Computed values

compound  symmetry  theory  shortfall of the RPA's cohesive energy [eV per atom]
MgB2C2  Cmce  derived from diffusion Monte Carlo on cohesion (with LDA's fixed nodes) and from the RPA on formation and cohesion (on r2SCAN's orbitals)  0.35